Fm-3m ZrN(100) on P-3m1 SnS2(0001) by r2SCAN+rVV10 with HSE06 band edges (remark: this method failed a lab check: a barrier's change between two metals on one substrate) -> electron barrier 0.28 eV, hole barrier 2.00 eV